* amorphous Hf₃₃.₃₃O₆₆.₆₇, H_O center: hybrid DFT (HSE06) (remark: this method failed its lab check; a learned potential made the glass) SD of the (+1/0) level above EV over sites 0.16 eV, SD of the (0/-1) level above EV over sites 0.28 eV
* amorphous WO3, interstitial Cu: hybrid DFT (HSE06) (remark: this method failed its lab check; a learned potential made the glass; the carrier often lies away from the defect) SD of the (+1/0) level above EV over sites 0.16 eV
* amorphous Zn₂₀Sn₂₀O₆₀, Cl_O center: hybrid DFT (HSE06) (remark: this method failed its lab check; a learned potential made the glass; often metastable) SD of the (+1/-1) level above EV over sites 0.30 eV
* amorphous Hf₁₆.₆₇Si₁₆.₆₇O₆₆.₆₇, Hᵢ center: hybrid DFT (HSE06) (remark: this method failed its lab check; a learned potential made the glass; the carrier often lies away from the defect) SD of the (+1/0) level above EV over sites 0.28 eV, SD of the (0/-1) level above EV over sites 0.38 eV